crystal & space group & theory & result \\
\hline
CsCl-type RhGa & - & PET-MAD (a learned potential that was trained on r²SCAN), at its own relaxed structure and not DFT's & volume of the unit cell (Z = 1) 26.92 Å³ \\
Au & No. 229 & EAM (force field) & conventional cell volume (2 atoms) 34.51 Å³ \\
As1 P1 Si1 Zn1 & No. 24 & r2SCAN & volume of the unit cell (Z = 4) 322.0 Å³ \\
Al13C2 & R-3m & HISS & conventional cell volume (hexagonal axes, Z = 3) 922.3 Å³ \\
Fe3N (iron nitride) & No. 182 & PBEsol & volume of the conventional unit cell (8 atoms) 77.35 Å³ \\
Bi2Sn2Te5 (bismuth tin telluride) & No. 164 & r2SCAN & conventional cell volume 312.2 Å³; number of atoms in the cell 9 \\
zinc-blende Si0.5Ge0.5 & No. 216 & TM & conventional cell volume 168.2 Å³; number of atoms in the cell 8; volume per atom 21.02 Å³ \\
gamma-Ge3N4 & Fd-3m & PET-MAD-S 1.6 (machine-learned potential) & unit-cell volume 552.6 Å³; number of formula units Z 8 \\